Calculated properties

Q: What does r²SCAN give for SrAgSH in P4/nmm?
A: The unit-cell volume is 148.9 Å³ and the number of formula units Z is 2.

Q: What does HISS give for MoNiCu2 in P4mm?
A: The cell volume V is 49.08 Å³ and the number of formula units Z is 1.

Task: estimate the LDA result for SiSSe in P3m1.
Answer: cell volume (3 atoms) 56.92 Å³ and volume per atom 18.97 Å³

Task: estimate the HSE06 result for Cd2HfNbO6 in R-3.
Answer: volume of the unit cell (hexagonal axes) 945.6 Å³ and number of formula units Z 6

Q: What does SOGGA give for Ir2AgZn3 in Cmmm?
A: The unit cell volume is 164.5 Å³ and the number of formula units Z is 2.

Task: estimate the OFR2 result for L12 Ni3Ge in Pm-3m.
Answer: unit cell volume 43.83 Å³ and number of atoms in the cell 4

Q: What does PBE+U give for MgNi5O8 in F-43m?
A: The unit cell volume (56 atoms) is 572.9 Å³ and the volume per atom is 10.23 Å³.

Q: What does vdW-DF3-opt2 give for KBH4 in P4_2/nmc?
A: The cell volume is 138.5 Å³, the number of formula units Z is 2 and the volume per atom is 11.54 Å³.

Task: estimate the r2SCAN0 result for Ga7Rh8TiF48 in R-3.
Answer: cell volume (hexagonal axes) 2235 Å³ and number of atoms in the cell 192

Q: What does r²SCAN give for Ta2Nb2CN in P-3m1?
A: The conventional cell volume is 82.36 Å³ and the number of atoms in the cell is 6.

Task: estimate the r2SCAN+U result for LiMn2GeO6 in P1.
Answer: cell volume V 95.20 Å³ and number of atoms in the cell 10

Task: estimate the SevenNet-l3i5 (machine-learned potential) result for PuSe in Pm-3m.
Answer: cell volume 47.83 Å³, number of formula units Z 1 and volume per atom 23.91 Å³

Q: What does revPBE give for cervantite (SbO2)?
A: The unit-cell volume is 335.5 Å³, the number of atoms in the cell is 24 and the volume per atom is 13.98 Å³.

Task: estimate the r²SCAN result for CoNi7 in Im-3m.
Answer: unit cell volume (16 atoms) 170.2 Å³

Task: estimate the WC result for AlB2-type ScB2.
Answer: volume of the conventional unit cell 29.62 Å³ and number of atoms in the cell 3

Q: What does HSE06 give for KNaLiVTe4 in I-4?
A: The unit cell volume is 553.3 Å³ and the number of atoms in the cell is 16.

Task: estimate the PBEsol result for SnS2 in Fd-3m.
Answer: unit-cell volume 1110 Å³ and number of formula units Z 16

Q: What does HSE06 give for Ba2CaB2S6 in C2/m?
A: The cell volume V is 532.9 Å³ and the number of atoms in the cell is 22.

Q: What does LDA give for monoclinic TiO?
A: The unit cell volume is 203.8 Å³ and the number of formula units Z is 10.

Q: What does r2SCAN+rVV10 give for C6H10Cl4CuN8 in P2_1/c?
A: The unit-cell volume (58 atoms) is 642.1 Å³ and the volume per atom is 11.07 Å³.

Task: estimate the HSE06 result for ZrTaZn4 in F-43m.
Answer: unit cell volume (24 atoms) 380.3 Å³

Task: estimate the PBEsol result for ordered TiSi0.5Ge0.5 in Amm2.
Answer: unit cell volume (8 atoms) 120.4 Å³ and volume per atom 15.05 Å³

Task: estimate the EAM (force field) result for Fe3Co4 in R3.
Answer: volume of the conventional unit cell (hexagonal axes) 237.3 Å³, number of formula units Z 3 and volume per atom 11.30 Å³

Task: estimate the r²SCAN result for La2Ge2Te in R-3m.
Answer: unit cell volume (hexagonal axes) 424.8 Å³ and number of formula units Z 3

Task: estimate the r²SCAN result for TeSO4 in Cc.
Answer: volume of the unit cell (24 atoms) 362.2 Å³

Q: What does r²SCAN give for LiMoGa2 in I4/mmm?
A: The unit cell volume (8 atoms) is 114.4 Å³.

Q: What does r²SCAN give for Sc3Ti3Mn6Ge4Si2 in P-62m?
A: The unit cell volume is 280.8 Å³ and the number of formula units Z is 1.

Task: estimate the r²SCAN result for Cu2SiSe2S in Cmc21.
Answer: unit cell volume (Z = 4) 467.5 Å³ and volume per atom 19.48 Å³

Task: estimate the PET-OMat-S (machine-learned potential) result for ordered Ta0.5Nb0.5N in Imm2.
Answer: unit-cell volume 88.24 Å³ and number of atoms in the cell 8

Q: What does PET-OMat-S (machine-learned potential) give for Na4SeSO8 in F222?
A: The volume of the conventional unit cell (56 atoms) is 778.7 Å³.

Q: What does r²SCAN give for Li2AlBS4 in I-4?
A: The unit cell volume (16 atoms) is 277.6 Å³.

Task: estimate the rev-vdW-DF2 result for HgI in I4/mmm.
Answer: volume of the unit cell (8 atoms) 284.3 Å³